Calculations on Ta13W3 (Amm2) with r2SCAN yield a hull distance of 23 meV/atom, a cohesive energy E_c of 7.99 eV/atom, a density of states at the Fermi level of 1.05 per eV per atom, a γ_band of 39.7 mJ/(mol K²), a volumetric mass density of 17.13 g cm⁻³ and a ΔH_f (incl. SOC) of -0.026 eV/atom.
Calculations on Pd3Ag3Au2 (Immm) with r2SCAN yield a hull distance of 16 meV/atom, a cohesive energy E_c of 3.57 eV/atom, a density of states at the Fermi level of 0.27 per eV per atom, a γ_band of 5.04 mJ/(mol K²), a volumetric mass density of 13.15 g cm⁻³ and a ΔH_f (incl. SOC) of -0.099 eV/atom.